Simulation summary

When Ag3GeF7 (Cm) is calculated with DFT-r2SCAN, the shear modulus of elasticity is 8.1 GPa, the tensile modulus is 22.8 GPa, the negative ratio of transverse to axial strain is 0.42, the calculated density is 5.73 g/cm³, the bulk modulus (K) is 40.9 GPa and the universal anisotropy index A^U is 5.6. We ran DFT-r2SCAN on Be<sub>2</sub>Sn<sub>2</sub>AsP<sub>3</sub> (C2) and found that its conduction-band Fröhlich electron–phonon coupling constant is 0.200, its stabilisation energy of the electron polaron is 7.7 meV, its polaron-renormalized electron effective mass is 0.36 mₑ, its Fröhlich α (holes) is 0.171, its polaron binding energy for holes is 6.7 meV and its effective longitudinal optical phonon frequency is 39 meV. We ran DFT-r2SCAN on monazite SmPO<sub>4</sub> and found that its root-mean-square displacement of oxygen atoms along a at 298 K is 0.082 Å, its u<sub>rms</sub>(O) along b at 298 K is 0.088 Å and its root mean square atomic displacement (O, ∥ c, 298 K) is 0.085 Å. We ran r²SCAN+D3(BJ)-ATM+SOC on NbAs (I41md) (+0.75% shear strain between [100] and [001]) and found that its energy relative to the unstrained structure is 0.248 meV atom⁻¹ and its shearing stress is 0.593 GPa.